Calculations on Cs5CuSe3 (Pmm2) with PBE yield a volume of the conventional unit cell (Z = 1) of 463.5 Å³ and a volume per atom of 51.50 Å³.